PBEsol+D3(BJ) run on AgAlO2 (P63/mmc) finished: unit-cell volume = 86.41 Å³, number of formula units Z = 2
GGA-PBEsol run on rock-salt PbSe (Fm-3m) finished: unit-cell volume (8 atoms) = 226.8 Å³
r²SCAN run on ordered Ba₀.₅Sr₀.₅Zn (P4/mmm) finished: conventional cell volume (4 atoms) = 126.1 Å³
HSEsol run on In₂Ge (C2/m) finished: cell volume (Z = 4) = 282.5 Å³
PET-OMAD-S (machine-learned potential) run on Ag₃PS₄ (silver tetrathiophosphate) (I4̄2m) finished: unit cell volume (16 atoms) = 333.2 Å³
HSE run on HfNb2Mn (Immm) finished: volume of the conventional unit cell (Z = 2) = 135.3 Å³
r2SCANh run on monoclinic KYbW finished: volume of the conventional unit cell = 615.8 Å³, number of atoms in the cell = 48
r²SCAN run on B₆AsP₅ (C2) finished: unit cell volume = 287.5 Å³, number of formula units Z = 2
PET-OMat-S+D3(BJ) (machine-learned potential) run on Sr₂ZrS₂Te₂ (I4/mmm) finished: cell volume V (Z = 2) = 403.4 Å³, volume per atom = 28.81 Å³
GGA-PBEsol run on Nb₃CrAl₂C₂ (P3m1) finished: unit-cell volume = 107.8 Å³, number of formula units Z = 1, volume per atom = 13.47 Å³
MS2 run on face-centered cubic platinum finished: unit cell volume = 59.55 Å³, number of atoms in the cell = 4
r²SCAN run on MnFeAs₂ (Pmc2₁) finished: conventional cell volume = 121.8 Å³, number of formula units Z = 2, volume per atom = 15.22 Å³